Computed values

crystal  symmetry  theory  remark  result
Ti<sub>3</sub>ON  R3c, #161  r²SCAN  -  magnetic moment 0.00 μB/formula unit
Eu2PtAsCl  R3m  r²SCAN  -  total spin moment per formula unit 14.11 μB
melilite-type Ca<sub>2</sub>BeSi<sub>2</sub>O<sub>7</sub>  -  r²SCAN  -  total spin moment 0.00 μB per formula unit
Dy<sub>4</sub>Ti<sub>3</sub>SnO<sub>14</sub>  R-3m, #166  r²SCAN  4f moments left out  net moment 0.00 μB/formula unit
Pt<sub>2</sub>Co<sub>5</sub>Cu  Cmmm, #65  MS-B86bl  another spin order may be lower  total magnetic moment 9.87 μB per formula unit
monoclinic NiP<sub>2</sub>  -  r²SCAN  -  net magnetic moment 0.00 μB per formula unit
Sc<sub>2</sub>V<sub>2</sub>O<sub>7</sub>  Fd-3m, #227  r²SCAN  -  magnetic moment 2.00 μB/formula unit
Mg<sub>2</sub>SbCl  I-42d, #122  r²SCAN+rVV10  -  magnetic moment 0.00 μB per formula unit
Li3PaPu2Se6  C2/m  r²SCAN  -  total spin moment 12.0 μB/formula unit
LiCuFeSnS<sub>4</sub>  I-4, #82  r²SCAN  -  magnetic moment 0.00 μB/formula unit
UCu<sub>2</sub>Si<sub>2</sub>  P4/nmm, #129  GGA-PBEsol  another spin order may be lower  net magnetic moment 2.18 μB per formula unit
K<sub>3</sub>CoMnS<sub>3</sub>  Pm, #6  r²SCAN  -  total spin moment 2.8 μB/formula unit